Calculated properties

Calculations on amorphous Al54B26Si20 oxynitride with 50% N with r2SCAN+rVV10 (remark: a learned potential made the glass) yield a phonon contribution to the entropy at 300 K of 1.40 k_B per atom and a ZPVE of 107 meV per atom.
Calculations on La4PTe3 (R-3m) with r2SCAN+rVV10 yield an energy above the ground-state hull of 11 meV per atom, a cohesion energy of 5.37 eV atom⁻¹, a D(EF) of 0.50 per eV per atom, a Sommerfeld parameter γ from the bare DOS at EF of 9.36 mJ/(mol K²), a D_calc of 6.27 g/cm^3 and a formation energy with SOC of -1.866 eV atom⁻¹.
Calculations on MoPt (Pmma) with PET-OMAD-S (machine-learned potential) yield a lowest q = 0 optical phonon frequency ν_opt (minus sign if imaginary) of 95.73 cm^-1, a mean coefficient of linear thermal expansion at T = 300 K of 6.586 10⁻⁶/K, a Grüneisen parameter at 300 K of 2.151, a Cp at 300 K of 47.86 J/(mol K) and an entropy at 298.15 K of 65.50 J/(mol K).
Calculations on CaY3Rh8 (R3m) with DFT (r2SCAN) yield an energy above the ground-state hull of 0.0 meV per atom, a cohesion energy of 5.54 eV atom⁻¹, a D(EF) of 0.53 per eV per atom, a Sommerfeld parameter γ from the bare DOS at EF of 14.9 mJ/(mol K²) and a D_calc of 8.90 g/cm^3.
With r2SCAN+rVV10, we obtain for V3(P2S6)2 (C2) an energy above the ground-state hull of 14 meV per atom, a cohesion energy of 4.12 eV atom⁻¹, a D(EF) of 0.26 per eV per atom, a Sommerfeld parameter γ from the bare DOS at EF of 11.6 mJ/(mol K²) and a D_calc of 2.87 g/cm^3.
Calculations on Sb2(PO4)3 (R-3) with DFT (r2SCAN) yield a phonon entropy Sph(50 K) of 26 J/(mol K), a phonon entropy Sph(100 K) of 80 J/(mol K), a phonon entropy Sph(200 K) of 194 J/(mol K), a phonon entropy Sph(298 K) of 292 J/(mol K), a phonon entropy Sph(600 K) of 518 J/(mol K) and a phonon entropy Sph(1000 K) of 716 J/(mol K).
With DFT (r2SCAN), we obtain for YCoGe2 (Cmcm) a constant-volume heat capacity (Cv, 50 K) of 28.4 J/(mol K), a constant-volume heat capacity (Cv, 100 K) of 62.8 J/(mol K), a constant-volume heat capacity (Cv, 200 K) of 87.2 J/(mol K), a constant-volume heat capacity (Cv, 298 K) of 93.6 J/(mol K), a constant-volume heat capacity (Cv, 600 K) of 98.0 J/(mol K) and a constant-volume heat capacity (Cv, 1000 K) of 99.2 J/(mol K).
Calculations on Ba6Ga5O (R-3c) with DFT (r2SCAN) yield a phonon entropy Sph(50 K) of 104 J/(mol K), a phonon entropy Sph(100 K) of 248 J/(mol K), a phonon entropy Sph(200 K) of 434 J/(mol K), a phonon entropy Sph(298 K) of 550 J/(mol K), a phonon entropy Sph(600 K) of 756 J/(mol K) and a phonon entropy Sph(1000 K) of 908 J/(mol K).
Calculations on GdNiO3 (R-3c) with r2SCAN+U yield an energy above the ground-state hull of 26 meV per atom, a D(EF) of 0.11 per eV per atom, a Sommerfeld parameter γ from the bare DOS at EF of 1.35 mJ/(mol K²) and a D_calc of 8.19 g/cm^3.
Calculations on PdAg (Pm-3m) with DFT (PBEsol) yield a mean coefficient of linear thermal expansion at T = 300 K of 13.38 10⁻⁶/K, a Grüneisen parameter at 300 K of 2.366, a Cp at 300 K of 50.16 J/(mol K) and an entropy at 298.15 K of 78.80 J/(mol K).
With DFT (r2SCAN), we obtain for La2Pt3GaAl4 (P-4m2) an energy above the ground-state hull of 34 meV per atom, a cohesion energy of 5.28 eV atom⁻¹, a D(EF) of 0.63 per eV per atom, a Sommerfeld parameter γ from the bare DOS at EF of 14.8 mJ/(mol K²), a D_calc of 8.76 g/cm^3 and a formation energy with SOC of -1.060 eV atom⁻¹.
Calculations on GdNb2Al4 (I4/mmm) with PBEsol+DMFT yield an electronic heat capacity coefficient of 10.318 mJ/(mol K²).